{"compound": "CaP5", "space_group": "P21/m", "method": "r²SCAN", "VLT (10 nm film) [%]": 51, "hyperbolic window width [eV]": 0.36, "average imaginary part of the interband relative permittivity (800–2500 nm)": 3.8}
{"compound": "Rb₅CeO₄", "space_group": "Cmmm, orthorhombic", "method": "r2SCAN+rVV10", "VLT (10 nm film) [%]": 96, "hyperbolic window width [eV]": 0.59, "average imaginary part of the interband relative permittivity (800–2500 nm)": 3.6}
{"compound": "ScAgZn₄", "space_group": "P6/mmm, hexagonal", "method": "r²SCAN", "VLT (10 nm film) [%]": 34, "hyperbolic window width [eV]": 0.00, "average imaginary part of the interband relative permittivity (800–2500 nm)": 51}